Simulation summary

Q: What does r2SCAN give for Pd5Si2 (palladium silicide) in C2/c?
A: The λep is 0.38, the percentage of the electron-phonon coupling constant λ from the three lowest branches is 35 %, the superconducting critical temperature Tc is 0.12 K, the anisotropic superconducting transition temperature is 0.15 K, the Tc (McMillan) is 0.15 K and the superconducting transition temperature from the Allen–Dynes formula is 0.15 K.

Task: estimate the r2SCAN result for La3S4 (lanthanum sulfide) in I-43d.
Answer: λep 1.61, percentage of the electron-phonon coupling constant λ from the three lowest branches 17 %, superconducting critical temperature Tc 16 K, anisotropic superconducting transition temperature 17 K, Tc (McMillan) 15 K and superconducting transition temperature from the Allen–Dynes formula 17 K
In the lab, La3S4 (I-43d) shows a superconducting temperature of 8.3 K (single crystal, ambient pressure, sample with steepest pressure dependence).

Q: What does r2SCAN give for Zr3Rh2PdZn3 intermetallic in P-62m?
A: The λep is 0.69, the percentage of the electron-phonon coupling constant λ from the three lowest branches is 27 %, the superconducting critical temperature Tc is 3.4 K, the anisotropic superconducting transition temperature is 3.6 K, the Tc (McMillan) is 3.7 K and the superconducting transition temperature from the Allen–Dynes formula is 3.8 K.

Q: What does r2SCAN give for Ru2Al3 intermetallic in I4/mmm?
A: The λep is 0.17, the percentage of the electron-phonon coupling constant λ from the three lowest branches is 43 %, the superconducting critical temperature Tc is 0.00 K, the anisotropic superconducting transition temperature is 0.00 K, the Sommerfeld constant γ including the electron-phonon factor (1 + λ) is 3.2 mJ/(K² mol of formula units) and the density of states at the Fermi level for both spins is 0.23 per eV per atom.

Task: estimate the r2SCAN result for B20 PtGa.
Answer: λep 0.25, percentage of the electron-phonon coupling constant λ from the three lowest branches 23 %, superconducting critical temperature Tc 0.00 K, anisotropic superconducting transition temperature 0.00 K, Sommerfeld constant γ including the electron-phonon factor (1 + λ) 1.2 mJ/(K² mol of formula units) and density of states at the Fermi level for both spins 0.20 per eV per atom
Experiment gives it a superconducting temperature of 1.74 K (B20).